TaTi3C2Ge2 [Pmm2] | r²SCAN | cell volume (8 atoms) 114.3 Å³
CoPdSi4 [P4/mmm] | PBEsol | cell volume (6 atoms) 84.37 Å³
LaF₂Cl [R-3m] | r²SCAN+D3(BJ) | cell volume (hexagonal axes) 450.8 Å³ | number of atoms in the cell 24
ordered Mg₀.₅Zn₁.₅RhSi [P3m1] | PET-OMat-S (machine-learned potential) | cell volume (8 atoms) 122.6 Å³